Calculations on In6PSb5 (space group P3m1) (same cell size and shape as Ga6PSb5) with r²SCAN yield an average nearest-neighbour interatomic distance of 2.590 Å and a mean bond length between the In site and its 4 nearest neighbours of 2.613 Å.
Calculations on CdSnTe4Tl2 (space group I-42m) with r²SCAN and r²SCAN+rVV10 (remark: signs depend on the cell's orientation) yield an optical-phonon contribution to the Pockels tensor element r41 of 2.39 pm/V and an optical-phonon contribution to the Pockels tensor element r63 of -0.23 pm/V.